Q: What does r²SCAN with HSE06 band edges give for interstitial Er in Er2HfS5 (Pnma)?
A: The N_unpaired (excluding 4f, q = +3) is 0.00, the N_unpaired (excluding 4f, q = +2) is 1 and the N_unpaired (excluding 4f, q = +1) is 2.